DFT results

* Cr2GaC MAX phase (No. 194), O_{C} defect, 1/8 substitution: r2SCAN average DOS within approximately ±0.4 eV of the Fermi level 0.589 states/eV per atom, spin polarisation near the Fermi level 28.86 %, total spin moment m_s of the cell 28.07 μB, maximum site-projected spin moment 2.274 μB
* orthorhombic Co2Ni3Cu2Al7 (No. 38), under biaxial strain of -1% in the (010) plane: PBEsol average DOS within approximately ±0.4 eV of the Fermi level 0.385 states/eV per atom, elastic strain energy 2.698 meV/atom, average in-plane normal stress (+ tensile, − compressive) -3.704 GPa
* cubic TaAu (No. 221), superlattice with a 1 + 1 repeat: WC average DOS within approximately ±0.4 eV of the Fermi level 1.202 states/eV per atom
* tetragonal CrRh2Sn (No. 139): r2SCAN average DOS within approximately ±0.4 eV of the Fermi level 0.508 states/eV per atom, maximum site-projected spin moment 3.222 μB